DFT results

Compound; Space group; Functional; Bader volume averaged over K sites [Å³]; Bader volume averaged over Ag sites [Å³]; Bader volume averaged over Cu sites [Å³]; Bader volume averaged over F sites [Å³]
K4AgCu3F12; I4/mmm; r2SCAN+U; 18.5; 14.3; 8.5; 13.8